Computed values

- CoPt<sub>3</sub>Ni<sub>3</sub>, thin (010)-oriented layer, approximately 7 Å thick, indexed in the unit cell of the ordered structure: r2SCAN net magnetic moment 0.81 μB/atom
- Ni<sub>3</sub>Se<sub>4</sub> [P-1, no. 2]: r2SCAN net magnetic moment 0.00 μB/atom
- Al<sub>2</sub>S<sub>3</sub> [R-3c, no. 167]: r²SCAN+rVV10 net magnetic moment 0.00 μB/atom
- NiPt<sub>3</sub>Cu<sub>4</sub> [Immm, no. 71]: r2SCAN net magnetic moment 0.00 μB/atom
- CrW<sub>3</sub>S<sub>8</sub> [P-6m2, no. 187]: r²SCAN+rVV10 net magnetic moment 0.00 μB/atom
- trigonal potassium hexachlororuthenate(IV) [P-3m1]: GAM net magnetic moment 0.22 μB/atom
- TiB2 [I41/amd]: r2SCAN net magnetic moment 0.00 μB/atom
- GdNbO<sub>4</sub> [I4<sub>1</sub>/amd, no. 141]: HSE06 net magnetic moment 1.17 μB/atom
- MoCo<sub>5</sub> [Cmmm, no. 65], biaxial ε<sub>∥</sub> = -1.5%, (100) plane: PBEsol net magnetic moment 0.62 μB/atom
- Ga2Al2SnSb2Se [Fmm2]: r²SCAN+rVV10 net magnetic moment 0.00 μB/atom
- LuB12H12 [C2/c]: r2SCAN net magnetic moment 0.00 μB/atom
- IrPO<sub>4</sub> [Cmcm, no. 63]: r²SCAN+rVV10 net magnetic moment 0.00 μB/atom
- Si3N4 [R3]: r2SCAN net magnetic moment 0.00 μB/atom
- LaMgAg<sub>4</sub> [Cmmm, no. 65]: r2SCAN net magnetic moment 0.00 μB/atom
- RbInNpCl6 [P42nm]: r²SCAN+rVV10 net magnetic moment 0.33 μB/atom
- Gd<sub>3</sub>NbO<sub>7</sub> [Cmcm, no. 63]: r2SCAN (remark: the magnetic order is undecided) net magnetic moment 0.00 μB/atom